When an indium monovacancy (VIn) in NbInO4 in #12 is calculated with r²SCAN with HSE06 band edges (remark: further charges may be stable), the ZPL (e⁻ capture at q = +1) is 3.14 eV, the Franck–Condon relaxation energy on electron trapping by the +1 charge state is 1.29 eV, the mean phonon energy Eph for capture of an electron by the +1 charge state is 89 meV, the lower-bound Huang-Rhys factor for capture of an electron by the defect with charge +1 is 14.5 and the peak emission energy Eem for electron capture at charge +1 (if radiative) is 1.85 eV.

When C14H16N2O5S in #2 is calculated with r²SCAN+rVV10, the 2p orbital population per C atom (occupied states) is 2.6, the VBM-referenced center of mass of the occupied C 2p partial DOS is -5.44 eV, the 1s orbital population per H atom (occupied states) is 0.6, the VBM-referenced center of mass of the occupied H 1s partial DOS is -5.86 eV, the 2p orbital population per O atom (occupied states) is 4.4 and the VBM-referenced center of mass of the occupied O 2p partial DOS is -4.74 eV.